First-principles data

Q: What does r²SCAN+rVV10 give for Y₃C₂ in P3̄m1?
A: The layer strain upon isolation from the bulk is 0.0 %, the layer-to-layer distance in the crystal is 9.23 Å and the shortest interatomic distance between layers is 4.31 Å.

Task: estimate the r²SCAN+rVV10 result for Ba2CuZn in P63/mmc.
Answer: layer strain upon isolation from the bulk 0.5 %, layer-to-layer distance in the crystal 8.22 Å and shortest interatomic distance between layers 4.77 Å

Q: What does r²SCAN+rVV10 give for BiScTe₃ in R3m?
A: The layer strain upon isolation from the bulk is 0.2 %, the layer-to-layer distance in the crystal is 10.32 Å and the shortest interatomic distance between layers is 3.93 Å.